Computed values

Task: estimate the PBEsol result for Ta3VB4 (Cm).
Answer: volume 10.6 Å³ per atom